Formula & Symmetry & Functional & Remark & Result \\
\hline
SrAuScS3 & P21/m & r2SCAN & - & ΔE_hull 95 meV per atom; cohesive energy 4.71 eV per atom; N(EF) 0.02 per eV per atom; unrenormalized Sommerfeld coefficient γ0 0.30 mJ/(mol K²); mass density 5.37 g/cc; ΔEf with SOC -1.694 eV per atom \\
CoRu3 & P-6m2, no. 187 & r2SCAN & - & vib. entropy (50 K) 4.8 J/(mol K); vib. entropy (100 K) 28.8 J/(mol K); vib. entropy (200 K) 78.4 J/(mol K); vib. entropy (298 K) 114.0 J/(mol K); vib. entropy (600 K) 180.8 J/(mol K); vib. entropy (1000 K) 231.2 J/(mol K) \\
CaAu2Al & R-3m, no. 166 & r2SCAN & - & ΔE_hull 69 meV per atom; cohesive energy 3.81 eV per atom; N(EF) 0.43 per eV per atom; unrenormalized Sommerfeld coefficient γ0 4.04 mJ/(mol K²); mass density 8.83 g/cc; ΔEf with SOC -0.699 eV per atom \\
glassy As15Ge35Sn15Te35 & - & r2SCAN+rVV10 & a learned potential made the glass & phonon contribution to the entropy at 300 K 5.35 k_B per atom; zero-point vibrational energy 22.0 meV per atom \\
Mg2PdAl & P63/mmc, no. 194 & r2SCAN & - & ΔE_hull 3 meV per atom; cohesive energy 3.29 eV per atom; N(EF) 0.28 per eV per atom; unrenormalized Sommerfeld coefficient γ0 2.68 mJ/(mol K²); mass density 4.20 g/cc \\
MnFe4Al3 & P4/mmm & r2SCAN & - & ΔE_hull 107 meV per atom; cohesive energy 4.23 eV per atom; N(EF) 0.46 per eV per atom; unrenormalized Sommerfeld coefficient γ0 8.56 mJ/(mol K²); mass density 5.82 g/cc \\
SrLaMgRuO6 & P21, no. 4 & a learned potential, harmonic, on a structure that the potential relaxed and DFT didn't & - & upper edge divided by lower edge of the lowest-frequency gap in the phonon spectrum computed with a machine-learning force field (1 without a gap) 1.08; vibrational zero-point energy calculated with a machine learning force field 63.1 meV per atom; vibrational contribution to the entropy at T = 298 K (ML potential) 204 J/(mol K) \\
VReCoPt & P2/m & PBEsol+DMFT & - & Sommerfeld constant 10.728 mJ/(mol K²) \\